According to DFT (LDA), CaMg₅Se₆ (C2/m) (+0.5% isotropic strain within the (100) plane) has a calculated Eg (direct) of 2.112 eV.
At the r2SCAN+rVV10 level, Tl3Sc3PaS8 (R-3m) (at 300 K) shows a κph ∥ a of 1.6 W/m-K, a κL along b of 1.6 W/m-K and a κL,c of 0.64 W/m-K.
According to r2SCAN+rVV10, Sr₃SbI₃ (Pm3̄m) has a convex hull distance ΔE_hull of 9 meV/atom, an atomisation energy per atom of 3.61 eV atom⁻¹, a density of 4.35 g/cm^3 and a ΔHf (incl. SOC) of -1.738 eV atom⁻¹.
At the MACE-MPA-0 (machine-learned potential) level, Np₂AsP (P4/mmm) shows a Hill-averaged shear modulus GH of 19.66 GPa, a Young's modulus (Voigt–Reuss–Hill average) of 55.68 GPa, an excess enthalpy over a mechanical mixture of Pm3̄m NpAs and Pm3̄m NpP of 17.40 meV/atom, a Poisson's ratio (Voigt–Reuss–Hill average) of 0.416, a polycrystalline P-wave velocity of 3.403 km s⁻¹ and a transverse sound velocity vt of the polycrystalline aggregate of 1.289 km s⁻¹.
According to DFT-r2SCAN, Sc₄Pt₂Sn (P6₃/mmc) has a zz component of the Sn electric-field-gradient tensor in its principal axis system of 21.4 ×10²¹ V/m² and an EFG asymmetry (Sn) of 0.00.
At the DFT-HSE06 level, an O-on-Br antisite in NaBr·2H₂O (P2₁/c) shows a transition level ε(1−/1+) measured from the VBM of 2.00 eV and a transition level ε(1−/1+) measured down from the CBM of 3.74 eV.
According to r2SCAN+rVV10, the monoclinic Ni₃Sn₄ (201̄)/chalcopyrite CaGeN₂ (110) interface has a shortest film–substrate distance of 1.91 angstrom and an interface dipole potential step ΔV of 1.14 eV.
According to r2SCAN+rVV10, As₂₉Se₃₈Te₃₃ glass (remark: a learned potential made the glass; this method failed its lab check; its conductivities tend to be low) has a harmonic Allen-Feldman heat conductivity at 300 K of 0.135 W/m-K and a thermal diffusivity α at 300 K of 0.107 mm²/s.
According to r2SCAN+rVV10 with HSE06 band edges, rhombohedral ScCl₃ (0001) with a trigonal TiTe₂ (0001) overlayer (remark: this method failed a lab check: a barrier's change between two metals on one substrate) has a Schottky barrier height for electrons of 1.10 eV and a Schottky barrier height for holes of 4.05 eV.
According to r2SCAN with HSE06 band edges, a Se-on-Zn antisite in MgZn₇Se₈ (F4̄3m) (4b (0.5 0.5 0.5), allowed μi giving the lowest defect E_form) has a formation energy for EF in the middle of the band gap of 1.77 eV.
At the MACE-MPA-0 (machine-learned potential) level, Ti6Co5Ni3Zn2 (Pm) shows a transverse sound velocity vt of the polycrystalline aggregate of 2.589 km s⁻¹ and a θD from the mean sound velocity of 369.7 K.
At the DFT-r2SCAN level, K2PdS2 (Immm) shows a density of 3.42 g/cm^3, an energy above the convex hull of competing phases of -72 meV/atom and an atomisation energy per atom of 3.42 eV atom⁻¹.
According to r2SCAN+U, CsMgSc₇Cr₈F₄₈ (R3m) has a calculated band gap Eg of 3.4 eV.
According to DFT-PBEsol, Ni replacing Pd (site 1 of 7) in Pd₁₃Au₃ (Amm2) (on 1 of 26 sublattice sites) has a DOS within ~0.4 eV of EF of 1.463 states/eV per atom and a highest spin moment of any atom of 0.974 μB.
According to r2SCAN+rVV10, C₉H₁₁N₃O₂ (Cc) has a hole effective mass at 5° from [101̄] of 7.3 mₑ, a hole effective mass at 12° from [101] of 44 mₑ and a mh* (∥ b) of 48 mₑ.
At the DFT-HSE06 level, CsKMg₂SbAs (Imm2) shows an average nearest-neighbor distance around As (CN = 4) of 2.727 angstrom.
According to DFT-HSE06, CuAl₂S₃I (Cm) (+4.5% [100] uniaxial strain, lateral dimensions fixed) has a mean distance to the closest neighbouring atom of 2.322 angstrom, a shortest bond length from I to its first coordination sphere of 2.521 angstrom and a maximum first-shell bond length around iodine of 2.744 angstrom.
At the DFT-r2SCAN level, a random alloy of (AgₓCu₁₋ₓ)₂ZnSnS₄ (x = 0.3665) (I4̄2m) shows an average silver–sulfur nearest-neighbour (NN) separation of 2.51 angstrom and an average copper–sulfur nearest-neighbour (NN) separation of 2.30 angstrom.
According to r2SCAN+rVV10, the 189Os Mössbauer spectrum of Y₁₀Os₂Br₁₅ (P1̄) has an isomer shift δ at the Os site referred to the iridium-189 source of -2.77 mm/s.
At the r2SCAN+rVV10 level, CaBiAuSe3 (P21/m) shows a R at λ = 450 nm of 44 %, a R at λ = 550 nm of 40 %, a R at λ = 633 nm of 36 % and a R at λ = 650 nm of 36 %.
At the DFT-r2SCAN level, SrGd2O4 (Fd-3m) shows a bulk modulus of 111 GPa.
At the DFT-r2SCAN level, ScTi₂NbN₄ (P2/m) shows an ε1 at 633 nm of -9.9 and an imaginary permittivity ε″ at 633 nm of 3.5.
According to DFT-r2SCAN, Sc₅Ga₂Bi₂ (Cmce) has a Bi 6s electron count per atom (filled states) of 1.7, an occupied Bi 6s band centre relative to EF of -11.33 eV, a Bi 6p electron count per atom (filled states) of 4.0 and an occupied Bi 6p band centre relative to EF of -2.84 eV.
According to DFT-r2SCAN, the 99Ru Mössbauer spectrum of ScRuSn (Cmcm) has a Ru IS vs. Ru metal of -0.46 mm/s, a Ru quadrupole interaction eQV_zz of 0.18 mm/s, a zz component of the Ru electric-field-gradient tensor in its principal axis system of 2.37 ×10²¹ V/m² and an EFG asymmetry (Ru) of 0.23.